Crystal	Symmetry	System	Functional	Remark	Result
MgCu₂In	-	thin (110)-oriented layer, about 11 Å thick, with zinc in place of the outermost copper	r2SCAN meta-GGA	doubtful	density of electronic states g(E) within roughly 0.2 eV on either side of the Fermi level 0.291 states/eV per atom
orthorhombic TaRhIrAl	Pmmm, orthorhombic	-	HSE06 hybrid DFT	-	density of electronic states g(E) within roughly 0.2 eV on either side of the Fermi level 0.442 states/eV per atom; average electron speed at the Fermi level 5.294 10⁵ m/s
tetragonal BeCdGe₂Bi₄	I4̄, tetragonal	-	SG4	-	density of electronic states g(E) within roughly 0.2 eV on either side of the Fermi level 0.136 states/eV per atom
rhombohedral ordered W₀.₆₂₅Mo₀.₃₇₅	R32, rhombohedral	-	r2SCAN+SOC	doubtful	density of electronic states g(E) within roughly 0.2 eV on either side of the Fermi level 0.376 states/eV per atom
Ta4Pt	R-3m	-	MS1	-	density of electronic states g(E) within roughly 0.2 eV on either side of the Fermi level 0.956 states/eV per atom
HfTa2V3C3	P3m1	-	DFT (PBEsol)	-	density of electronic states g(E) within roughly 0.2 eV on either side of the Fermi level 0.616 states/eV per atom
cubic CaMgLaGa	F4̄3m, cubic	-	HSE06 hybrid DFT	-	density of electronic states g(E) within roughly 0.2 eV on either side of the Fermi level 0.416 states/eV per atom; average electron speed at the Fermi level 4.442 10⁵ m/s
cubic Tl₄As₃Bi	P4̄3m, cubic	-	PBEsol+D3(BJ)	-	density of electronic states g(E) within roughly 0.2 eV on either side of the Fermi level 0.123 states/eV per atom
orthorhombic AuBi	Fddd, orthorhombic	(010) surface, film thickness 9.1 Å	r2SCAN meta-GGA	doubtful	density of electronic states g(E) within roughly 0.2 eV on either side of the Fermi level 0.459 states/eV per atom
monoclinic ordered Hf₀.₂₅Zr₀.₇₅Ga	Cm, monoclinic	-	HSE06 hybrid DFT	-	density of electronic states g(E) within roughly 0.2 eV on either side of the Fermi level 0.461 states/eV per atom
orthorhombic Ti₃Sn	-	under biaxial strain of -1.5% in the (001) plane	vdW-DF-cx	-	density of electronic states g(E) within roughly 0.2 eV on either side of the Fermi level 0.952 states/eV per atom; E_strained − E_unstrained 6.125 meV/atom; mean in-plane stress σ∥ (positive = tensile) -3.857 GPa
tetragonal LuScZnIn	I4/mmm, tetragonal	under biaxial strain of -3% in the (110) plane	r2SCAN meta-GGA	-	density of electronic states g(E) within roughly 0.2 eV on either side of the Fermi level 0.630 states/eV per atom; E_strained − E_unstrained 10.31 meV/atom; mean in-plane stress σ∥ (positive = tensile) -2.433 GPa
tetragonal CaPdIn₆	P4/mmm, tetragonal	-	r2SCAN meta-GGA	-	density of electronic states g(E) within roughly 0.2 eV on either side of the Fermi level 0.303 states/eV per atom
C15 HfW₂	Fd3̄m, cubic	-	WC	-	density of electronic states g(E) within roughly 0.2 eV on either side of the Fermi level 0.445 states/eV per atom
hexagonal BaRh₂Cu₃	P6/mmm, hexagonal	-	optB88-vdW	-	density of electronic states g(E) within roughly 0.2 eV on either side of the Fermi level 0.800 states/eV per atom
orthorhombic Mo₃Pt₅	Pmm2, orthorhombic	-	optB88-vdW	-	density of electronic states g(E) within roughly 0.2 eV on either side of the Fermi level 0.890 states/eV per atom
orthorhombic Mo₂Al₃	Fdd2, orthorhombic	-	MS2	-	density of electronic states g(E) within roughly 0.2 eV on either side of the Fermi level 0.635 states/eV per atom
NbW4Mo	C2/m	-3% uniaxial strain along [010]	WC	-	density of electronic states g(E) within roughly 0.2 eV on either side of the Fermi level 0.415 states/eV per atom; E_strained − E_unstrained 14.91 meV/atom; uniaxial stress (+ tensile, − compressive) -9.805 GPa
tetragonal LaYSn₂	P4/mmm, tetragonal	-	LDA (VWN)	-	density of electronic states g(E) within roughly 0.2 eV on either side of the Fermi level 0.954 states/eV per atom
NbRe2S4Se2	P3m1	-	r2SCAN meta-GGA	-	density of electronic states g(E) within roughly 0.2 eV on either side of the Fermi level 0.680 states/eV per atom
rhombohedral NbAl₂C₂	R3̄m, rhombohedral	-	DFT (PBEsol)	-	density of electronic states g(E) within roughly 0.2 eV on either side of the Fermi level 0.262 states/eV per atom; arithmetic mean of the Voigt and Reuss shear moduli 104.7 GPa; Hill-averaged Young's modulus 262.1 GPa; elastic constant C11 422.3 GPa; elastic constant C12 94.48 GPa; elastic constant C13 65.47 GPa
Zr2FeGaC	P4/mmm	-	vdW-DF2	not the ground state	density of electronic states g(E) within roughly 0.2 eV on either side of the Fermi level 0.637 states/eV per atom; degree of spin polarisation around EF 8.10 %; max. atomic spin moment ms 1.845 μB
cubic HfZrMoIr	F4̄3m, cubic	-	HSE06 hybrid DFT	-	density of electronic states g(E) within roughly 0.2 eV on either side of the Fermi level 0.625 states/eV per atom; average electron speed at the Fermi level 5.023 10⁵ m/s; arithmetic mean of the Voigt and Reuss shear moduli 94.06 GPa; Hill-averaged Young's modulus 243.8 GPa; elastic constant C11 375.2 GPa; elastic constant C12 110.8 GPa
tetragonal ZrIr₆Al	P4/mmm, tetragonal	-	HSE06 hybrid DFT	-	density of electronic states g(E) within roughly 0.2 eV on either side of the Fermi level 0.570 states/eV per atom; arithmetic mean of the Voigt and Reuss shear moduli 153.2 GPa; Hill-averaged Young's modulus 393.8 GPa; elastic constant C11 436.7 GPa; elastic constant C12 231.8 GPa; elastic constant C13 244.1 GPa